monoclinic C2H4N2S2 (space group P2_1/c) was studied in rVV10, where its unit cell volume equals 244.1 Å³ and its number of atoms in the cell equals 20.
Within SevenNet-0 (machine-learned potential), rhombohedral Ru2AgCu4 intermetallic (space group R3m) is found to have a conventional cell volume (hexagonal axes, Z = 3) of 284.4 Å³.
Within PBEsol, Al2InGaN4 (space group Amm2) is found to have a unit cell volume of 189.8 Å³ and a number of formula units Z of 2.
rhombohedral Ca2Mo3O8 (calcium molybdenum oxide) (space group R3m) was studied in r2SCAN, where its unit cell volume (hexagonal axes) equals 482.4 Å³, its number of atoms in the cell equals 39 and its volume per atom equals 12.37 Å³.
rhombohedral INaO3 (space group R3m) was studied in r2SCAN+D4, where its volume of the unit cell (hexagonal axes, 15 atoms) equals 261.8 Å³.
Within r2SCAN+rVV10, SrAu2F8 (space group P4/nnc) is found to have a unit cell volume of 325.2 Å³ and a number of formula units Z of 2.
Within LDA, cubic perovskite CsF3Pb is found to have a volume of the conventional unit cell of 105.0 Å³ and a number of formula units Z of 1.
CdIn3 (space group R-3m) was studied in r2SCAN, where its unit-cell volume (hexagonal axes, Z = 3) equals 310.1 Å³.
Within PET-OMat-S (machine-learned potential), hexagonal WAl5 intermetallic (space group P6_322) is found to have a unit-cell volume of 184.8 Å³ and a number of formula units Z of 2.
Within r2SCAN, monoclinic LaVMn2 intermetallic (space group P2_1/c) is found to have a unit cell volume (Z = 8) of 653.8 Å³.
monoclinic NiMnTi2N4 (nickel manganese titanium nitride) (space group P2_1/m) was studied in r2SCAN, where its unit cell volume equals 172.5 Å³, its number of formula units Z equals 2 and its volume per atom equals 10.78 Å³.
monoclinic KPS2 (space group Cc) was studied in r2SCAN+rVV10, where its cell volume (Z = 4) equals 421.6 Å³ and its volume per atom equals 26.35 Å³.